Computed values

Ru4SrAs12 [Im-3, no. 204] by DFT (r2SCAN) -> volume of the conventional unit cell (Z = 2) 625.9 Å³
GeBiTe3 [R-3] by PET-OMat-S+D3(BJ) (machine-learned potential) -> cell volume (hexagonal axes) 964.9 Å³, number of atoms in the cell 30
Ti2Si5C7 [R3m, no. 160] by DFT-PBEsol -> cell volume V (hexagonal axes, Z = 3) 464.3 Å³
orthorhombic CoSb2 by MACE-MPA-0 (machine-learned potential) -> volume of the unit cell 124.3 Å³, number of atoms in the cell 6
CePbI6 [C2/c, no. 15] by r2SCAN+rVV10 -> unit cell volume 1423 Å³, number of formula units Z 4
Se [P3121, no. 152] by PET-OMat-S+D3(BJ) (machine-learned potential) -> unit cell volume 75.86 Å³, number of atoms in the cell 3
ZrSnSi2O8 [Pmmm, no. 47] by MACE-MPA-0 (machine-learned potential) -> conventional cell volume 127.5 Å³, number of atoms in the cell 12
AlWMo4 [C2/m, no. 12] by DFT (r2SCAN) -> conventional cell volume (Z = 2) 186.1 Å³
NbTaAg2O6 [R3, no. 146] by DFT-PBEsol -> volume of the unit cell (hexagonal axes) 359.0 Å³, number of atoms in the cell 30
Ti2N [P-3m1, no. 164] by GFN1-xTB (tight binding) -> unit cell volume 36.23 Å³, number of atoms in the cell 3
CrB-type VB [Cmcm] by DFT (r2SCAN) -> volume of the conventional unit cell 71.73 Å³, number of formula units Z 4, volume per atom 8.967 Å³
Fe4B6O13 [I-42m, no. 121] by hybrid DFT (HSE06) -> unit cell volume 425.5 Å³, number of atoms in the cell 46